DFT results

demicheleite-(Br) (BiSBr) by rVV10 -> cell volume V (12 atoms) 337.9 Å³
Sn₂AlTaO₆ in P4/mmm, tetragonal by DFT-PBE -> cell volume V (Z = 1) 123.5 Å³
TiTa₂V₃N₆ in P3m1, trigonal by DFT-PBEsol -> cell volume V 112.3 Å³, number of atoms in the cell 12, volume per atom 9.357 Å³
Cs₂ScInF₆ in Fm-3m, cubic by SevenNet-0 (machine-learned potential) -> cell volume V 839.5 Å³, number of formula units Z 4
Ga₅P₃As₂ in Imm2, orthorhombic by DFT (LDA) -> cell volume V 418.7 Å³, number of formula units Z 2
Ba₃P₄O₁₃ in P-1, triclinic by DFT-r2SCAN -> cell volume V (40 atoms) 608.0 Å³, volume per atom 15.20 Å³
InAg₃O₂ in R-3m, rhombohedral by DFT-PBEsol -> cell volume V (hexagonal axes) 338.0 Å³, number of formula units Z 3
tetragonal TlInSe2 in I4/mcm by optB86b-vdW -> cell volume V (Z = 4) 448.3 Å³
NaBa2TcH6 in Fm-3m by DFT-PBEsol -> cell volume V (Z = 4) 528.4 Å³, volume per atom 13.21 Å³
sinoite (Si₂N₂O) by PET-OMAD-S (machine-learned potential) -> cell volume V (20 atoms) 239.9 Å³
AuInHf2O6 in P4/mmm by SCAN -> cell volume V 129.4 Å³, number of atoms in the cell 10, volume per atom 12.94 Å³
rocksalt MgS in Fm-3m, cubic by DFT-PBEsol -> cell volume V 138.9 Å³, number of atoms in the cell 8
Mg₈RhAg₂ in C2/m, monoclinic by DFT-r2SCAN -> cell volume V (Z = 2) 426.1 Å³
AgAsS₂ in R-3, rhombohedral by PET-MAD-S 1.6 (machine-learned potential) -> cell volume V (hexagonal axes, 72 atoms) 1604 Å³, volume per atom 22.28 Å³
Ti₄CSb₂P in P-3m1, trigonal by DFT-PBEsol -> cell volume V 127.4 Å³, number of formula units Z 1
gamma′-Fe₃PtN by DFT-r2SCAN -> cell volume V 56.90 Å³, number of formula units Z 1